- Na8PbO6 (space group R-3): r2SCAN meta-GGA nearest neighbours (Na–O) 2.24 Å, nearest neighbours (Pb–O) 2.27 Å
- EuPt2Si2 (space group I4/mmm): r2SCAN meta-GGA nearest neighbours (Si–Si) 2.45 Å, nearest neighbours (Pt–Si) 2.46 Å, nearest neighbours (Eu–Si) 3.23 Å
- Tl$_3$Mn$_2$SnBr$_9$ (space group P$\bar{3}$m1, no. 164): r2SCAN+U+rVV10 nearest neighbours (Mn–Br) 2.60 Å, nearest neighbours (Sn–Br) 2.88 Å, nearest neighbours (Tl–Br) 3.44 Å
- C7H12O6 (space group P21): r2SCAN+rVV10 nearest neighbours (H–O) 0.98 Å, nearest neighbours (C–H) 1.09 Å, nearest neighbours (C–O) 1.21 Å
- KBaI$_3$ (space group Cmcm, no. 63): r2SCAN+rVV10 nearest neighbours (Ba–I) 3.39 Å, nearest neighbours (K–I) 3.49 Å
- Ba$_2$Pd$_6$GaSb (space group R$\bar{3}$m, no. 166): r2SCAN meta-GGA nearest neighbours (Pd–Ga) 2.50 Å, nearest neighbours (Pd–Sb) 2.57 Å, nearest neighbours (Ba–Pd) 3.25 Å
- FeRhPtCu (space group F-43m): r2SCAN meta-GGA nearest neighbours (Fe–Pt) 2.59 Å, nearest neighbours (Fe–Rh) 2.59 Å, nearest neighbours (Rh–Cu) 2.59 Å
- TlScGeI$_6$ (space group P312, no. 149): r2SCAN+rVV10 nearest neighbours (Sc–I) 2.89 Å, nearest neighbours (Ge–I) 2.97 Å, nearest neighbours (Tl–I) 3.41 Å
- ScMgZn (space group P6$_3$/mmc, no. 194): r2SCAN meta-GGA nearest neighbours (Sc–Zn) 2.76 Å, nearest neighbours (Mg–Mg) 2.92 Å
- Ge₂PrRu₂ (space group I4/mmm): r2SCAN meta-GGA nearest neighbours (Ru–Ge) 2.43 Å, nearest neighbours (Pr–Ru) 3.30 Å
- Rb$_3$PbCl$_5$ (space group Pnma, no. 62): r2SCAN+rVV10 nearest neighbours (Pb–Cl) 2.76 Å, nearest neighbours (Rb–Cl) 3.19 Å
- K$_2$MgHf$_2$Te$_6$ (space group C2/m, no. 12): r2SCAN+rVV10 nearest neighbours (Hf–Te) 2.89 Å, nearest neighbours (Mg–Te) 2.96 Å, nearest neighbours (K–Te) 3.46 Å